formula  space group  method  volume per atom [Å³ per atom]
Au₅In₄Ni  C2/m  DFT (PBEsol)  20
Ba₂MgSi  Amm2  SevenNet-0 (machine-learned potential)  38
MnO₆ScSr₂  Fm-3m  r2SCAN+U  12
Ni2PtCu  I-4m2  DFT (r2SCAN)  12